| Compound | Space group | Method | Result |
|---|---|---|---|
| RuCu3 | Cmmm | DFT-PBEsol | cell volume 96.02 Å³; number of atoms in the cell 8; volume per atom 12.00 Å³ |
| LiNi4Sb2 | R-3m | DFT-PBEsol | cell volume (hexagonal axes, 21 atoms) 322.3 Å³ |
| Ni2Al | Pnma | DFT-PBEsol | cell volume (Z = 4) 134.3 Å³; volume per atom 11.19 Å³ |
| rock-salt strontium monoselenide | Fm-3m | DFT-PBEsol | cell volume (8 atoms) 237.8 Å³ |
| ZnIn3AsSe4 | P1 | PET-OMAD-S (machine-learned potential) | cell volume (Z = 1) 243.8 Å³ |
| FeSi | Pm-3m | DFT-r2SCAN | cell volume 20.32 Å³; number of formula units Z 1; volume per atom 10.16 Å³ |
| BiAl2SbO6 | P-4 | DFT-r2SCAN | cell volume (40 atoms) 504.0 Å³ |
| RbSc2TlSe4 | P-6m2 | rMS-RPBEl | cell volume 223.3 Å³; number of formula units Z 1 |
| ZrGeSb | P4/nmm | r2SCAN+rVV10 | cell volume 125.9 Å³; number of atoms in the cell 6 |
| La2AlAs3 | P-6m2 | DFT-PBEsol | cell volume 152.4 Å³; number of formula units Z 1 |
| Zr3CdN | Pm-3m | DFT-r2SCAN | cell volume 91.00 Å³; number of atoms in the cell 5 |
| diruthenium trisilicide | Pbcn | RPBE | cell volume (40 atoms) 565.6 Å³ |